* tetragonal ordered Hf0.5Zr1.5Zn (space group P4/mmm, No. 123): DFT-r2SCAN Hf 5d electron count per atom (filled states) 3.0, centroid of the occupied Hf 5d PDOS (EF = 0) -1.45 eV, Zr 4d electron count per atom (filled states) 3.4, centroid of the occupied Zr 4d PDOS (EF = 0) -1.58 eV, Zn 3d electron count per atom (filled states) 9.9, centroid of the occupied Zn 3d PDOS (EF = 0) -7.27 eV
* triclinic BaCaCo2F8 (space group P-1, No. 2): r²SCAN+U √⟨u_a²⟩ of Ba at 298 K 0.094 angstrom, √⟨u_b²⟩ of Ba at 298 K 0.135 angstrom, rms displacement of Ba along c at 298 K 0.102 angstrom, √⟨u_a²⟩ of Ca at 298 K 0.097 angstrom, √⟨u_b²⟩ of Ca at 298 K 0.094 angstrom, rms displacement of Ca along c at 298 K 0.094 angstrom
* monoclinic Ca2NbMoO6 (space group P2_1/c, No. 14), at T = 600 K: r²SCAN+U lattice thermal conductivity along the a axis 3.2 W/mK, lattice thermal conductivity along the b axis 3.1 W/mK, c-axis lattice thermal conductivity 3.2 W/mK
* orthorhombic NaNiSbO4 (space group Pmc2_1, No. 26): a learned potential, Reuss's bound at 300 K, on a structure that the potential relaxed and DFT didn't Reuss bulk modulus at room temperature from a machine-learning interatomic potential 122.4 GPa
* amorphous GaGeAsTeS (atomic ratio Ga:Ge:As:Te:S = 8:29:7:24.1:31.9): DFT-HSE06 (remark: a learned potential made the glass) theoretical bandgap without tail states 1.761 eV
* MnVF5 (space group Immm): DFT-HSE06 theoretical smallest valence-to-conduction band separation at the same k-point 3.67 eV
* trigonal Li2Ca7Mg12P12S2 (space group P3m1, No. 156): DFT-HSE06 enthalpy of formation -1.18 eV atom⁻¹
* triclinic YCuW2O8 (space group P-1, No. 2): r²SCAN + SOC (remark: The undoped crystal's own electrons and holes change the coefficient by 10 μV/K or more up to 10¹⁸ per cm³ at 900 K, and the second set's often at heavier doping and lower temperature too. Those values hang on the gap, and on giving electrons and holes the same relaxation time. r2SCAN usually makes a gap too narrow. HSE06 gives these bands a gap of 2.35 eV) S_undoped(600 K) -577 μV K⁻¹, S_undoped(900 K) -439 μV K⁻¹